{"compound": "WPd12Zn3", "space_group": "P4/mmm", "method": "r²SCAN", "resistivity × MFP, worst axis [×10⁻¹⁶ Ω m²]": 30.6}
{"compound": "MgCN2", "space_group": "R-3m", "method": "r²SCAN", "D_calc [g/cm^3]": 2.47, "energy above the convex hull of competing phases [meV/atom]": -317, "cohesive energy [eV per atom]": 5.48}
{"compound": "NdAu2Ge2", "space_group": "I4/mmm", "system": "(103) slab, top layer Au, then Ge", "method": "r²SCAN", "scalar surface stress ½ Tr f (positive if tensile) [N/m]": 1.6}
{"compound": "NaGa2VO6", "space_group": "C2/c", "method": "r²SCAN", "average net Bader charge per Na atom [e]": 0.90, "average net Bader charge per Ga atom [e]": 2.00, "average net Bader charge per V atom [e]": 2.28, "average net Bader charge per O atom [e]": -1.20}
{"compound": "LuSF", "space_group": "R-3m", "method": "r²SCAN", "average Bader volume per Lu atom [Å^3]": 12.9, "average Bader volume per S atom [Å^3]": 29.4, "average Bader volume per F atom [Å^3]": 12.5}
{"compound": "NbSnS3Se", "space_group": "P3m1", "system": "on the lattice of NbPtS3Se", "method": "r²SCAN+rVV10", "density of states N(E) averaged over approximately EF ± 0.2 eV [states/eV per atom]": 0.343}
{"compound": "LiInO2", "space_group": "I41/amd", "method": "r²SCAN", "bulk modulus K [GPa]": 108}
{"compound": "Pd5InAs", "space_group": "P4/mmm", "method": "GGA-PBEsol", "heat of formation [eV per atom]": -0.51}
{"compound": "Ca2MgBiN", "space_group": "P4/mmm", "method": "r²SCAN", "root mean square atomic displacement (N, ∥ c, 298 K) [Å]": 0.081, "298 K rms displacement ⟨u_⊥c²⟩^(1/2) of nitrogen atoms [Å]": 0.081}
{"compound": "CaLa2HfO6", "space_group": "P21/c", "method": "GGA-PBEsol", "Debye temperature from elastic constants [K]": 421.0}
{"compound": "amorphous HfO2-ZrO2-BaO (molar ratio 40:40:20)", "method": "r²SCAN+rVV10", "remark": "a learned potential made the glass", "harmonic heat capacity at 100 K [J/g·K]": 0.147, "harmonic heat capacity at 150 K [J/g·K]": 0.215, "harmonic heat capacity at 200 K [J/g·K]": 0.267, "harmonic heat capacity at 250 K [J/g·K]": 0.304, "harmonic heat capacity at 300 K [J/g·K]": 0.332, "harmonic heat capacity at 400 K [J/g·K]": 0.366}
{"compound": "BaCu2SiTe4", "space_group": "P3121", "system": "temperature: 600, bands: hse06, carriers: electrons, doping: 19", "method": "strained cells' levels (r²SCAN, without spin-orbit coupling)", "CBM deformation potential E_def [eV]": 1.9}
{"compound": "TaFeNiPt", "space_group": "Pmmm", "method": "r²SCAN", "Vzz at the Ta nucleus [×10²¹ V/m²]": -4.45, "magnitude of CQ(Ta) [MHz]": 341, "highest nuclear quadrupole resonance frequency of tantalum [MHz]": 72.8, "Vzz at the Fe nucleus [×10²¹ V/m²]": 3.08, "Fe-site field-gradient asymmetry parameter": 0.03}
{"compound": "Ag2HfTe3", "space_group": "C2/m", "system": "(40-1) slab, top layer Te, then half a plane of Ag and Te, from the bulk band edges", "method": "HSE", "surface electron affinity χ [eV]": 4.09}
{"compound": "gallium nitride/a-TiO2 interface", "method": "r²SCAN with hybrid band edges", "remark": "a learned potential made the glass; this method failed a lab check: barrier for electrons", "ΔEc (TiO2 relative to GaN) [eV]": 0.583, "observed": "the interface of GaN with TiO2: conduction band offset 0.34 eV (GaN's edge is the higher, oxidised Ti film, XPS)"}
{"compound": "Bi2MgSnO6", "space_group": "R3", "method": "r²SCAN", "mean Bi on-site force constant [N/m]": 184, "mean Mg on-site force constant [N/m]": 150, "mean Sn on-site force constant [N/m]": 423, "mean O on-site force constant [N/m]": 166}
{"compound": "TiAgSn", "space_group": "P63/mmc", "method": "r²SCAN", "total DOS at the Fermi energy calculated with SOC [per eV per atom]": 0.46}
{"compound": "Ga2SiS", "space_group": "I-42d", "method": "r²SCAN", "largest linear electro-optic coefficient [pm/V]": 3.34, "largest product of the cubed refractive index and the Pockels coefficient [pm/V]": 108, "highest n³r normalized by the relative permittivity in the field direction [pm/V]": 7.68}
{"compound": "CaMg14Zr", "space_group": "P4/mmm", "method": "r²SCAN", "electronic density of states at the Fermi level N(EF) [per eV per atom]": 0.49}
{"compound": "Ti2CN", "space_group": "R-3m", "method": "r²SCAN", "V/N [Å3/atom]": 9.8}
{"compound": "Yb2MgRuO6", "space_group": "R-3", "method": "r²SCAN", "dNN(Ru–O) [Å]": 1.96, "dNN(Mg–O) [Å]": 2.06, "dNN(Yb–O) [Å]": 2.22}
{"compound": "CeCuSe2", "space_group": "P21/c", "method": "r²SCAN", "convex hull distance ΔE_hull [meV/atom]": 0.0, "cohesive energy [eV per atom]": 4.71, "D_calc [g/cm^3]": 6.57}
{"compound": "cristobalite SiO2", "space_group": "P41212", "system": "Si 2p3/2 level", "method": "HSE", "binding energy with respect to the top of the valence band [eV]": 99.10}
{"compound": "ZnSb2", "space_group": "Pbca", "method": "r²SCAN", "largest principal value of the r2SCAN BTE lattice thermal conductivity tensor at 300 K [W m-1 K-1]": 8.39}